{"compound": "BiCa3P", "space_group": "P2_1/m, No. 11", "method": "r²SCAN shifted to the HSE06 gap + SOC", "calculated offset of the absorption onset above the band gap [eV]": 0.27, "direct absorption onset at α = 10 μm⁻¹ [eV]": 1.83, "direct absorption coefficient at 589 nm [per μm]": 19, "ideal solar cell efficiency for a 0.5 μm thick absorber with direct absorption only [%]": 19.2}
{"compound": "GaCs2H5", "space_group": "I4mm, No. 107", "method": "r²SCAN shifted to the HSE06 gap", "calculated offset of the absorption onset above the band gap [eV]": 0.25, "direct absorption onset at α = 10 μm⁻¹ [eV]": 4.87, "direct absorption coefficient at 589 nm [per μm]": 0.00, "ideal solar cell efficiency for a 0.5 μm thick absorber with direct absorption only [%]": 4.8}
{"compound": "RuPaCrO6", "space_group": "P-31c, No. 163", "method": "r²SCAN+U shifted to the HSE06 gap", "calculated offset of the absorption onset above the band gap [eV]": 0.06, "direct absorption onset at α = 10 μm⁻¹ [eV]": 1.79, "direct absorption coefficient at 589 nm [per μm]": 34, "ideal solar cell efficiency for a 0.5 μm thick absorber with direct absorption only [%]": 24.6}
{"compound": "BiTlCs2", "space_group": "P2_1/m, No. 11", "method": "r²SCAN+rVV10 shifted to the HSE06 gap", "calculated offset of the absorption onset above the band gap [eV]": 0.12, "direct absorption onset at α = 10 μm⁻¹ [eV]": 1.43, "direct absorption coefficient at 589 nm [per μm]": 29, "ideal solar cell efficiency for a 0.5 μm thick absorber with direct absorption only [%]": 20.0}
{"compound": "Cs3BP2", "space_group": "C2/c, No. 15", "method": "r²SCAN+rVV10 shifted to the HSE06 gap", "calculated offset of the absorption onset above the band gap [eV]": 0.05, "direct absorption onset at α = 10 μm⁻¹ [eV]": 2.78, "direct absorption coefficient at 589 nm [per μm]": 0.00, "ideal solar cell efficiency for a 0.5 μm thick absorber with direct absorption only [%]": 10.9}
{"compound": "C40H34N4", "space_group": "P-1, No. 2", "method": "r²SCAN+rVV10 shifted to the HSE06 gap", "calculated offset of the absorption onset above the band gap [eV]": 0.00, "direct absorption onset at α = 10 μm⁻¹ [eV]": 1.87, "ideal solar cell efficiency for a 0.5 μm thick absorber with direct absorption only [%]": 26.2}
{"compound": "ScBi2K3Se6", "space_group": "C2/m, No. 12", "method": "r²SCAN shifted to the HSE06 gap + SOC", "calculated offset of the absorption onset above the band gap [eV]": 0.25, "direct absorption onset at α = 10 μm⁻¹ [eV]": 2.09, "direct absorption coefficient at 589 nm [per μm]": 13, "ideal solar cell efficiency for a 0.5 μm thick absorber with direct absorption only [%]": 20.8}
{"compound": "TiBr2F", "space_group": "Immm, No. 71", "method": "r²SCAN+U+rVV10 shifted to the HSE06 gap", "calculated offset of the absorption onset above the band gap [eV]": 0.95, "direct absorption onset at α = 10 μm⁻¹ [eV]": 3.84, "direct absorption coefficient at 589 nm [per μm]": 0.00, "ideal solar cell efficiency for a 0.5 μm thick absorber with direct absorption only [%]": 2.2}
{"compound": "PuCa3Na2S6", "space_group": "C2/m, No. 12", "method": "r²SCAN shifted to the HSE06 gap", "calculated offset of the absorption onset above the band gap [eV]": 0.14, "direct absorption onset at α = 10 μm⁻¹ [eV]": 2.67, "direct absorption coefficient at 589 nm [per μm]": 3.7, "ideal solar cell efficiency for a 0.5 μm thick absorber with direct absorption only [%]": 21.3}
{"compound": "HfGeTe4", "space_group": "Cmc2_1, No. 36", "method": "r²SCAN+rVV10 shifted to the HSE06 gap", "calculated offset of the absorption onset above the band gap [eV]": 0.39, "direct absorption onset at α = 10 μm⁻¹ [eV]": 1.58, "direct absorption coefficient at 589 nm [per μm]": 21, "ideal solar cell efficiency for a 0.5 μm thick absorber with direct absorption only [%]": 20.1}
{"compound": "Sn5Se4", "space_group": "P2_1/c, No. 14", "method": "r²SCAN+rVV10 shifted to the HSE06 gap", "calculated offset of the absorption onset above the band gap [eV]": 0.45, "direct absorption onset at α = 10 μm⁻¹ [eV]": 0.97, "direct absorption coefficient at 589 nm [per μm]": 38, "ideal solar cell efficiency for a 0.5 μm thick absorber with direct absorption only [%]": 5.7}
{"compound": "MoTlBr6", "space_group": "P-1, No. 2", "method": "r²SCAN+U+rVV10 shifted to the HSE06 gap", "calculated offset of the absorption onset above the band gap [eV]": 0.07, "direct absorption onset at α = 10 μm⁻¹ [eV]": 1.40, "direct absorption coefficient at 589 nm [per μm]": 20, "ideal solar cell efficiency for a 0.5 μm thick absorber with direct absorption only [%]": 29.5}
{"compound": "Nb3UO10", "space_group": "Fddd, No. 70", "method": "r²SCAN+U shifted to the HSE06 gap", "calculated offset of the absorption onset above the band gap [eV]": 1.62, "direct absorption onset at α = 10 μm⁻¹ [eV]": 4.52, "direct absorption coefficient at 589 nm [per μm]": 0.00, "ideal solar cell efficiency for a 0.5 μm thick absorber with direct absorption only [%]": 5.9}
{"compound": "PdSrF5", "space_group": "C2/c, No. 15", "method": "r²SCAN shifted to the HSE06 gap", "calculated offset of the absorption onset above the band gap [eV]": 0.20, "direct absorption onset at α = 10 μm⁻¹ [eV]": 3.09, "direct absorption coefficient at 589 nm [per μm]": 0.00, "ideal solar cell efficiency for a 0.5 μm thick absorber with direct absorption only [%]": 3.5}
{"compound": "SbSI", "space_group": "Pnma, No. 62", "method": "r²SCAN+rVV10 shifted to the HSE06 gap", "calculated offset of the absorption onset above the band gap [eV]": 0.22, "direct absorption onset at α = 10 μm⁻¹ [eV]": 2.54, "direct absorption coefficient at 589 nm [per μm]": 0.00, "ideal solar cell efficiency for a 0.5 μm thick absorber with direct absorption only [%]": 14.4}
{"compound": "Ba7AgB6O18", "space_group": "P-1, No. 2", "method": "r²SCAN shifted to the HSE06 gap", "calculated offset of the absorption onset above the band gap [eV]": 0.01, "direct absorption onset at α = 10 μm⁻¹ [eV]": 0.41, "direct absorption coefficient at 589 nm [per μm]": 16, "ideal solar cell efficiency for a 0.5 μm thick absorber with direct absorption only [%]": 7.7}
{"compound": "GaCuBaP2", "space_group": "C2/m, No. 12", "method": "r²SCAN shifted to the HSE06 gap", "calculated offset of the absorption onset above the band gap [eV]": 0.54, "direct absorption onset at α = 10 μm⁻¹ [eV]": 2.07, "direct absorption coefficient at 589 nm [per μm]": 11, "ideal solar cell efficiency for a 0.5 μm thick absorber with direct absorption only [%]": 10.9}
{"compound": "NpRhCdO6", "space_group": "P-31c, No. 163", "method": "r²SCAN shifted to the HSE06 gap", "calculated offset of the absorption onset above the band gap [eV]": 0.10, "direct absorption onset at α = 10 μm⁻¹ [eV]": 1.50, "direct absorption coefficient at 589 nm [per μm]": 21, "ideal solar cell efficiency for a 0.5 μm thick absorber with direct absorption only [%]": 30.5}
{"compound": "TlPrP2Se6", "space_group": "P21/c", "method": "r²SCAN+rVV10 shifted to the HSE06 gap", "remark": "4f levels left out", "calculated offset of the absorption onset above the band gap [eV]": 0.21, "direct absorption onset at α = 10 μm⁻¹ [eV]": 3.02, "direct absorption coefficient at 589 nm [per μm]": 0.00, "ideal solar cell efficiency for a 0.5 μm thick absorber with direct absorption only [%]": 8.1}
{"compound": "TlGeI3", "space_group": "Pnma, No. 62", "method": "r²SCAN+rVV10 shifted to the HSE06 gap", "calculated offset of the absorption onset above the band gap [eV]": 0.18, "direct absorption onset at α = 10 μm⁻¹ [eV]": 3.05, "direct absorption coefficient at 589 nm [per μm]": 0.00, "ideal solar cell efficiency for a 0.5 μm thick absorber with direct absorption only [%]": 9.0}
{"compound": "Mg3PN", "space_group": "Pnma", "method": "r²SCAN shifted to the HSE06 gap", "calculated offset of the absorption onset above the band gap [eV]": 0.16, "direct absorption onset at α = 10 μm⁻¹ [eV]": 3.22, "direct absorption coefficient at 589 nm [per μm]": 0.00, "ideal solar cell efficiency for a 0.5 μm thick absorber with direct absorption only [%]": 11.9}
{"compound": "As2P", "space_group": "C2/m", "method": "r²SCAN+rVV10 shifted to the HSE06 gap", "calculated offset of the absorption onset above the band gap [eV]": 0.39, "direct absorption onset at α = 10 μm⁻¹ [eV]": 2.43, "direct absorption coefficient at 589 nm [per μm]": 5.9, "ideal solar cell efficiency for a 0.5 μm thick absorber with direct absorption only [%]": 20.1}
{"compound": "AgInGeSe4", "space_group": "I-4", "method": "r²SCAN+rVV10 shifted to the HSE06 gap", "calculated offset of the absorption onset above the band gap [eV]": 0.03, "direct absorption onset at α = 10 μm⁻¹ [eV]": 2.77, "direct absorption coefficient at 589 nm [per μm]": 1.8, "ideal solar cell efficiency for a 0.5 μm thick absorber with direct absorption only [%]": 21.0}
{"compound": "BiNd3Tl4S8", "space_group": "R-3m, No. 166", "method": "r²SCAN+rVV10 shifted to the HSE06 gap", "remark": "4f levels left out", "calculated offset of the absorption onset above the band gap [eV]": 0.88, "direct absorption onset at α = 10 μm⁻¹ [eV]": 2.99, "direct absorption coefficient at 589 nm [per μm]": 0.00, "ideal solar cell efficiency for a 0.5 μm thick absorber with direct absorption only [%]": 7.0}